Calculated properties

ScZrCu4Ga2 [P-6m2] | r2SCAN | unit-cell volume (Z = 1) 121.0 Å³ | volume per atom 15.12 Å³
Hg3S2 [C2] | HSE06+D3 | volume of the unit cell 720.6 Å³ | number of formula units Z 6
WSi2 [Fm-3m] | PBEsol | volume of the unit cell (Z = 4) 199.5 Å³
CrBe2 [P63/mmc] | r2SCAN | unit cell volume (Z = 4) 113.8 Å³ | volume per atom 9.480 Å³
TiGeO4 [I4_1/a] | PBEsol | volume of the unit cell 225.6 Å³ | number of formula units Z 4
rock-salt GaAs [Fm-3m] | r2SCAN+D3(BJ) | unit cell volume (Z = 4) 149.0 Å³ | volume per atom 18.63 Å³
kesterite Cu2ZnGeS4 [I-4] | PET-OMAD-S+D3(BJ) (machine-learned potential) | unit cell volume (Z = 2) 282.0 Å³ | volume per atom 17.62 Å³
Y2ScSi2 [Immm] | r2SCAN | volume of the conventional unit cell 224.7 Å³ | number of atoms in the cell 10